First-principles data

AgCu2VSe4 [P-42m], at 300 K by r2SCAN -> cutoff frequency for 50% of the phonon heat transport 25 cm⁻¹, cutoff frequency for 90% of the phonon heat transport 58 cm⁻¹
As1 Bi2 La4 N2 [#12] by r2SCAN+rVV10 -> formation energy from the elements -1.4 eV atom⁻¹
Eu [Cmme], (100) surface by r2SCAN+rVV10 -> surface energy σ 0.6 J m-2
BaBe8As2P4 [I-4m2] by r2SCAN+rVV10 -> r2SCAN BTE mean free path Λ_50 at 50% thermal conductivity accumulation at 300 K 12.4 nm, Γ_4ph/Γ_total of heat-carrying phonons at 300 K (r2SCAN, BTE) 6.6 %